Within r2SCAN+rVV10, C15H17NO4 (P21) is found to have a unit cell volume (Z = 2) of 646.8 Å³.
HfSi (#194) was studied in r2SCAN+SOC, where its volume of the unit cell (Z = 2) equals 94.83 Å³ and its volume per atom equals 23.71 Å³.
Within DFT (PBEsol), HgMg2Ge (#225) is found to have a unit cell volume of 314.9 Å³ and a number of atoms in the cell of 16.
Within rigid-ion Morse (force field), Sn2CaBaO6 (#44) is found to have a unit-cell volume of 267.2 Å³ and a number of formula units Z of 2.